r2SCAN+SOC run on Ir2Pt in No. 139 finished: unit-cell volume (6 atoms) = 87.66 Å³
r²SCAN run on MgZnMo2N4 in No. 164 finished: unit-cell volume = 78.80 Å³, number of formula units Z = 1, volume per atom = 9.850 Å³
GGA-PBEsol run on GaAlSb2 in No. 29 finished: unit-cell volume (16 atoms) = 419.1 Å³
MACE-MPA-0 (machine-learned potential) run on MgLa2FeSeS5 in No. 1 finished: unit-cell volume = 213.2 Å³, number of formula units Z = 1
GGA-PBE run on ScGa2BP4 in No. 6 finished: unit-cell volume = 156.6 Å³, number of formula units Z = 1, volume per atom = 19.57 Å³
vdW-DF3-opt2 run on Ge3As2Se6 in No. 166 finished: unit-cell volume (hexagonal axes, Z = 3) = 744.8 Å³, volume per atom = 22.57 Å³
r2SCAN+rVV10 run on Y3HfSb5 in P63/mcm finished: unit-cell volume = 462.6 Å³, number of atoms in the cell = 18
r2SCAN+U run on CaY2MoO6 in No. 1 finished: unit-cell volume = 136.8 Å³, number of formula units Z = 1
r²SCAN run on copper barium tin sulfide in No. 23 finished: unit-cell volume = 392.0 Å³, number of atoms in the cell = 16
GGA-PBEsol run on InGa2 in No. 141 finished: unit-cell volume (Z = 4) = 248.8 Å³
HSEsol run on Pb4Pt3Sn5O24 in No. 3 finished: unit-cell volume = 431.6 Å³, number of atoms in the cell = 36
r2SCAN+U run on LiFe8O12 in No. 1 finished: unit-cell volume (42 atoms) = 442.7 Å³
r2SCAN+rVV10 run on Pt4Br5F11 in No. 1 finished: unit-cell volume = 353.0 Å³, number of formula units Z = 1
HSEsol run on rubidium dibromoiodide in No. 166 finished: unit-cell volume (hexagonal axes, 12 atoms) = 439.0 Å³
MACE-MPA-0 (machine-learned potential) run on CsLuCdTe3 in Cmcm finished: unit-cell volume = 909.9 Å³, number of formula units Z = 4
r²SCAN run on LaGa2Al2 in No. 139 finished: unit-cell volume (Z = 2) = 202.7 Å³
GGA-PBE run on GaAlAsSb in Cm finished: unit-cell volume = 427.8 Å³, number of formula units Z = 4
vdW-DF-cx run on HfV3Al2C2 in No. 156 finished: unit-cell volume (8 atoms) = 102.7 Å³
r²SCAN run on Mg2YSbO6 in R3 finished: unit-cell volume (hexagonal axes) = 349.4 Å³, number of atoms in the cell = 30
BEEF-vdW run on Ba3Sr3Mg3Zn2HgN3 in No. 47 finished: unit-cell volume = 402.8 Å³, number of formula units Z = 1
r²SCAN run on MgZr5Al3 in No. 193 finished: unit-cell volume (Z = 2) = 364.5 Å³
LDA run on PbSn2S3 in P-3m1 finished: unit-cell volume = 141.4 Å³, number of formula units Z = 1
r2SCAN+rVV10 run on silver orthoarsenate in No. 121 finished: unit-cell volume = 241.9 Å³, number of formula units Z = 2
HSE run on CsVTeO6 in No. 46 finished: unit-cell volume = 512.3 Å³, number of atoms in the cell = 36
r2SCAN+rVV10 run on Cs8Au3Cl4 in No. 12 finished: unit-cell volume = 1396 Å³, number of atoms in the cell = 30
GGA-PBEsol run on AlLuTa2O8 in No. 3 finished: unit-cell volume (Z = 1) = 135.3 Å³, volume per atom = 11.27 Å³
r2SCAN+rVV10 run on Cs2CdH4 in No. 139 finished: unit-cell volume = 276.1 Å³, number of formula units Z = 2
LDA run on PbCdSn2Te4 in Pmmm finished: unit-cell volume (8 atoms) = 238.8 Å³
GGA-PBE run on Fe3Co3Ga2 in No. 224 finished: unit-cell volume = 187.4 Å³, number of formula units Z = 2, volume per atom = 11.71 Å³
PET-OMat-S (machine-learned potential) run on RbAgCl2 in No. 123 finished: unit-cell volume = 118.6 Å³, number of atoms in the cell = 4
r2SCAN+rVV10 run on Cs2Cu2TiSiO6 in No. 13 finished: unit-cell volume (24 atoms) = 415.7 Å³
r²SCAN run on In2Al2PSb2As in No. 25 finished: unit-cell volume = 223.8 Å³, number of formula units Z = 1